Calculated properties

| crystal | space group | functional | imaginary dielectric function ε2 (interband only) at 3 eV | imaginary dielectric function ε2 (interband only) at 5 eV |
|---|---|---|---|---|
| CaCu₂Ga | R3̄m, No. 166 | r2SCAN meta-GGA | 4.4 | 5.2 |